First-principles data

MACE-MPA-0+D3(BJ) (machine-learned potential) gives rhombohedral N7 Sc4 Y3 in #160 a volume of the unit cell (hexagonal axes, Z = 3) of 530.5 Å³ and a volume per atom of 12.63 Å³. r2SCAN+rVV10 predicts that rhombohedral Cs3 Np1 Pm3 S8 in #166 has a volume of the unit cell (hexagonal axes) of 1437 Å³, a number of formula units Z of 3 and a volume per atom of 31.94 Å³. hybrid DFT (HSE06) gives tetragonal Ag1 Eu1 F1 Te1 in #129 a cell volume V of 182.1 Å³ and a number of formula units Z of 2. DFT (r2SCAN) gives tetragonal Ag2 Ba3 Li5 in #127 a conventional cell volume of 628.8 Å³, a number of formula units Z of 2 and a volume per atom of 31.44 Å³. DFT (r2SCAN) gives monoclinic Ag3 Au2 In2 in #12 a unit cell volume of 262.6 Å³ and a number of atoms in the cell of 14. DFT (r2SCAN) gives trigonal Be2 H8 Li1 Na3 in #164 a conventional cell volume of 136.1 Å³, a number of atoms in the cell of 14 and a volume per atom of 9.720 Å³. DFT (r2SCAN) gives Co6GaB2 in Immm a unit-cell volume of 346.3 Å³ and a number of atoms in the cell of 36. r2SCAN+U+rVV10 predicts that monoclinic Cl4 Hg1 V2 in #12 has a unit-cell volume (Z = 2) of 393.7 Å³.